According to r2SCAN+rVV10 with HSE06 band edges, a gallium-on-aluminum antisite (GaAl) in Al4GaSb5 (space group Imm2, no. 44) (site 4d at 0 0.4 0.0, in the growth that favours it most) has a formation energy with Fermi level at valence band top (charge 0) of 0.00 eV.

At the DFT (r2SCAN) level, Zn6ZrHf (space group P-6m2, no. 187) shows a nearest neighbours (Zn–Zn) of 2.68 Å, a nearest neighbours (Hf–Zn) of 2.79 Å and a nearest neighbours (Zr–Zn) of 2.80 Å.